Zr₂Ag₃ [I4/mmm], niobium-on-zirconium substitution (Nb_Zr), substitution level 1/10 / r2SCAN+D3(BJ) / density of states within about 0.4 eV of the Fermi level 0.519 states/eV per atom
La₄NiPd [P4/mcc] / r2SCAN / electrons per atom (filled shells, Pd 4d) 9.2 / band centre from the Fermi level (filled shells, Pd 4d) -3.33 eV
CdCN2 [R-3m], electrons / HSE06 + spin-orbit coupling / Seebeck coefficient at 900 K (doping 1e+18 per cm³) -706 μV/K / Seebeck coefficient at 900 K (doping 1e+19 per cm³) -508 μV/K / Seebeck coefficient at 900 K (doping 1e+20 per cm³) -312 μV/K / Seebeck coefficient at 900 K (doping 1e+21 per cm³) -137 μV/K
Al₂CO (aluminium monoxycarbide) [Pna2₁] / r2SCAN (remark: signs depend on the cell's orientation) / electrons' part of the Pockels coefficient (r33) 0.47 pm/V / electrons' part of the Pockels coefficient (r42) -0.04 pm/V / electrons' part of the Pockels coefficient (r23) -0.04 pm/V / electrons' part of the Pockels coefficient (r13) 0.16 pm/V / electrons' part of the Pockels coefficient (r51) 0.15 pm/V
Cs2VIBr5 [I4mm] / r2SCAN+U+rVV10 / mean Bader charge (Cs) 0.85 e / mean Bader charge (V) 1.72 e / mean Bader charge (I) -0.50 e / mean Bader charge (Br) -0.58 e
Mg₃Ni₃PdO₈ [R-3m] / r2SCAN+U / mean spins with what they induce (Ni) 2 μB
Gd₃ScO₆ [R-3] / r2SCAN / mean spins with what they induce (Gd) 7 μB
Ca₄P₂Te [Fd-3m], 600 K / r2SCAN+rVV10 / frequency below which heat is carried in 100 nm grains (50%) 64 cm-1 / frequency below which heat is carried in 100 nm grains (90%) 138 cm-1
ZrPd₈ [I4/mmm] / r2SCAN / bulk modulus 182 GPa
α-zinc pyrovanadate, silicon-on-vanadium substitution (Si_V) / r2SCAN with HSE06 band edges / unpaired electrons (charge +2) 1 / unpaired electrons (charge +1) 0.00 / unpaired electrons (charge 0) 1 / unpaired electrons (charge -1) 0.00
LiErO₂ [I4₁/amd] / r2SCAN / nearest neighbours (Er–O) 2.21 Å / nearest neighbours (Li–O) 2.21 Å
Ba2AuBi5 [I4mm] / r2SCAN+rVV10 / unscreened plasma energy of free electrons 4.52 eV / least unscreened plasma energy over polarisations 3.29 eV / lowest plasmon 10.38 eV / plasmonic quality −ε1/ε2 at 633 nm 0.72 / sunlight absorbed by an opaque piece 34 % / daylight through a 10 nm film 35 %
Cu₁₃As₂ [P-1] / r2SCAN / formation energy 0.05 eV/atom
ThCoGa [P-62m] / r2SCAN / superconducting gap 0.12 meV / London penetration depth 76 nm / coherence length 410 nm / Sommerfeld coefficient with phonon enhancement 6.8 mJ/(K² mol of formula units) / states of both spins at Fermi level 0.65 per eV per atom / plasma energy 3.2 eV
Ti₂Te [I4/mmm], lead-on-titanium substitution (Pb_Ti), substitution level 1/18 / HSE06 / substitution energy 2.39 eV
C₇H₃Cl₂N [C2/m] / r2SCAN+rVV10 / bulk modulus 12 GPa